First-principles data

formula & symmetry & method & valence-band separation E_v1 − E_v2 [eV] \\
\hline
C20H16Cl6N4O4 & P-1, triclinic & r2SCAN+rVV10 & 0.67 \\
K2NaCo(NO2)6 & Fm-3, cubic & r2SCAN+U & 0.00 \\
K2CdHfSe4 & P2/m, monoclinic & r2SCAN+rVV10 & 0.76 \\
Zn2PAt & I-42d, tetragonal & r2SCAN+rVV10 & 0.00 \\
La2NCl2F & Ibam & DFT (r2SCAN) & 0.04 \\
TeO3 & Pnna, orthorhombic & DFT (r2SCAN) & 0.18 \\
CaZr(SO4)3 & R3c, rhombohedral & DFT (r2SCAN) & 0.00 \\
Ba3Sc2S6 & I4/mmm, tetragonal & r2SCAN+rVV10 & 0.14 \\
Sr2Ag2SeSF2 & P4mm & DFT (r2SCAN) & 0.00 \\
CsRb3Br4 & Cmmm, orthorhombic & r2SCAN+rVV10 & 0.00 \\
CsKNa2S2 & P4mm, tetragonal & r2SCAN+rVV10 & 0.00 \\
BaAgTeF & P4/nmm & r2SCAN+rVV10 & 0.00 \\
BaScIO6 & P312, trigonal & DFT (r2SCAN) & 0.10 \\
δ-Y2S3 & P21/m, monoclinic & DFT (r2SCAN) & 0.13 \\
Cs2CeTb2Se6 & C2/m, monoclinic & r2SCAN+rVV10 & 0.00 \\
FrPaS3 & Pm-3m, cubic & r2SCAN+rVV10 & 0.00 \\
cubic Ca3AsN & - & DFT (r2SCAN) & 0.00 \\
SrHgAl2Br8 & R-3, rhombohedral & r2SCAN+rVV10 & 1.18 \\
Li6Br5Cl & C2/m, monoclinic & DFT (r2SCAN) & 0.00 \\
LaCuO3 & Ama2, orthorhombic & DFT (r2SCAN) & 0.00 \\
CsAlMo2O8 & P-3m1 & DFT (r2SCAN) & 0.08 \\
C16H14N2O4Zn & P-1, triclinic & r2SCAN+rVV10 & 0.00 \\
Cs2CdBrCl3 & Immm, orthorhombic & r2SCAN+rVV10 & 0.21 \\
Cs2PoBr6 & Fm-3m, cubic & r2SCAN+rVV10 & 0.08 \\
Ca2GeO4 & P21/c, monoclinic & DFT (r2SCAN) & 0.00 \\
NaIn3S5 & Pbam, orthorhombic & DFT (r2SCAN) & 0.00 \\
LiLa4AgO8 & Cmmm, orthorhombic & DFT (r2SCAN) & 0.00 \\
C16H12FeO2Se & P-1, triclinic & r2SCAN+rVV10 & 0.01 \\
AgScSe2 & P-421m, tetragonal & DFT (r2SCAN) & 0.54 \\
LiZn2ReN4 & Pmn21, orthorhombic & DFT (r2SCAN) & 0.30 \\
BaSr2PbF8 & I4/mmm, tetragonal & DFT (r2SCAN) & 1.34 \\
Ag3SeF & P21/c, monoclinic & DFT (r2SCAN) & 0.01 \\